Calculated properties

Compound & Symmetry & Method & Remark & Result \\
\hline
Ag2Gd & I4/mmm, no. 139 & rVV10 & in its own antiferromagnetic order & net magnetic moment 0.00 μB per formula unit \\
Heusler FeCo2Ge & Fm-3m & rMGGAC & - & magnetic moment per formula unit 6.00 μB \\
Cr2Cl3Br3 & R3 & MS2 & - & net magnetic moment 6.0 μB/formula unit \\
PtUB4 & Cmmm, no. 65 & DFT (r2SCAN) & - & net magnetic moment 0.00 μB per formula unit \\
Sc3LuO6 & R3, no. 146 & DFT (r2SCAN) & - & total magnetic moment per formula unit 0.00 μB \\
Ga3IrRu3Si2 & I4mm, no. 107 & DFT (r2SCAN) & the magnetic order is undecided & magnetic moment per formula unit 0.00 μB \\
Ga2Cu5Mn & P4/mmm, no. 123 & DFT (r2SCAN) & - & net moment per formula unit 0.00 μB \\
MnRb3F6 & I4/mmm, no. 139 & RPBE & another spin order may be lower & total spin moment 4.0 μB/formula unit \\
KFeBr3 & Pnma & r2SCAN+U+rVV10 & - & magnetic moment 0.00 μB per formula unit \\
La2SiP & Cmcm, no. 63 & hybrid DFT (HSE06) & - & magnetic moment per formula unit 0.00 μB \\
PdHgCuO4 & Imma, no. 74 & r2SCAN+U & - & magnetic moment 0.00 μB/formula unit \\
AgCo2 & I4/mmm, no. 139 & vdW-DF-cx & another spin order may be lower & total magnetization per formula unit 3.20 μ_B \\
SnPd & P213, no. 198 & DFT (r2SCAN) & - & net moment 0.00 μB/formula unit \\
AuMn2 & I4/mmm, no. 139 & DFT (r2SCAN) & - & magnetic moment per formula unit 0.00 μB \\
anhydrous magnesium perchlorate & I-4m2, no. 119 & r2SCAN+rVV10 & - & magnetic moment 0.00 μB per formula unit \\
Ga2Be11Pd13 & Immm, no. 71 & DFT (r2SCAN) & - & magnetic moment 0.00 μB/formula unit \\